cubic MnN (manganese mononitride) (F-43m), (111) facet / r2SCAN meta-GGA (remark: on the Mn side of (111), nearest to Mn) / r2SCAN final-state (FS) energy of CH4 split into neighbouring adsorbates 0.05 eV